Calculated properties

We ran PET-MAD-S 1.6 (machine-learned potential) on ZnMg2HgSeTe3 (space group Amm2) and found that its volume of the unit cell is 496.9 Å³ and its number of atoms in the cell is 16.
When rock-salt LaSe (space group Fm-3m) is calculated with DFT (r2SCAN), the volume of the unit cell (8 atoms) is 227.7 Å³.
When Pt2PdIr2Li5 (space group Amm2) is calculated with r²SCAN+rVV10, the volume of the unit cell is 266.6 Å³, the number of atoms in the cell is 20 and the volume per atom is 13.33 Å³.
We ran PET-MAD-S 1.6 (machine-learned potential) on Sn3PdBa (space group Fmm2) and found that its volume of the unit cell is 545.9 Å³ and its number of atoms in the cell is 20.